Calculated properties

formula  space group  system  method  remark  result
Ba2TiS4  P21/m  interstitial Ti, in the growth that favours it most  r2SCAN+rVV10 with HSE06 band edges  -  formation energy at the VBM for charge state +4 -3.12 eV; formation energy at the VBM for charge state +3 -2.73 eV; formation energy at the VBM for charge state +2 -1.47 eV; formation energy at the VBM for charge state +1 0.65 eV; formation energy at the VBM for charge state 0 3.31 eV; formation energy at the VBM for charge state -1 6.32 eV
2H-CuScO2  #194  H_i defect, growth conditions giving the lowest defect formation energy  r2SCAN with HSE06 band edges  -  formation energy at the VBM for charge state +1 0.43 eV; formation energy at the VBM for charge state 0 1.67 eV; formation energy at the VBM for charge state -1 3.75 eV
Ruddlesden-Popper Ba2SnO4  I4/mmm  interstitial Sn, in the growth that favours it most  r2SCAN with HSE06 band edges  -  formation energy at the VBM for charge state -1 10.30 eV; formation energy at the VBM for charge state -2 14.32 eV
Bi2Al4O9  Pbam  interstitial Bi, in the growth that favours it most  r2SCAN with HSE06 band edges  further charges may be stable  formation energy at the VBM for charge state +3 -1.77 eV; formation energy at the VBM for charge state +1 3.36 eV
HgCdS2  #33  S_Hg defect, growth conditions giving the lowest defect formation energy  r2SCAN+rVV10 with HSE06 band edges  -  formation energy at the VBM for charge state +2 0.87 eV; formation energy at the VBM for charge state +1 1.16 eV; formation energy at the VBM for charge state 0 1.72 eV; formation energy at the VBM for charge state -1 3.13 eV; formation energy at the VBM for charge state -2 4.32 eV
hexagonal Y2O3  #164  H_i defect, growth conditions giving the lowest defect formation energy  r2SCAN with HSE06 band edges  -  formation energy at the VBM for charge state +1 -1.34 eV; formation energy at the VBM for charge state -1 5.43 eV
Mg6TiO8  #225  Vac_Ti defect, growth conditions giving the lowest defect formation energy  r2SCAN with HSE06 band edges  further charges may be stable  formation energy at the VBM for charge state -3 13.32 eV; formation energy at the VBM for charge state -4 17.21 eV
Ba2Ga6O11  #58  Ga_i defect, growth conditions giving the lowest defect formation energy  r2SCAN with HSE06 band edges  -  formation energy at the VBM for charge state +3 -6.23 eV; formation energy at the VBM for charge state +2 -3.06 eV; formation energy at the VBM for charge state 0 3.24 eV; formation energy at the VBM for charge state -1 8.09 eV